Crystal & Symmetry & Theory & Remark & Result \\
\hline
Cs2Zn3SnAs4 & C222 & r2SCAN+rVV10 & - & N(EF) including spin-orbit coupling 0.02 per eV per atom \\
RhF3 & #227 & r²SCAN & - & me* (DOS) 5.2 mₑ; NC (300 K) 3e+20 cm^-3; energy offset of the second conduction band from the first 0.00 eV; hole mass 4.8 mₑ; hole density-of-states effective mass 15 mₑ; effective density of states at the valence band edge at room temperature 1.4e+21 cm^-3 \\
HfFe3B2 & #191 & r²SCAN & metallic, and in good metals electrons carry most of the heat & ratio of bulk to shear moduli (K/G) 1.79; longitudinal sound velocity 6.50 km s⁻¹; transverse acoustic velocity 3.68 km s⁻¹; mean sound speed 4.09 km s⁻¹; Debye temperature 556 K; theoretical minimum κL 1.6 W m-1 K-1 \\
Au5Sn2Ge2 & #12 & r²SCAN & - & N(EF) including spin-orbit coupling 0.32 per eV per atom \\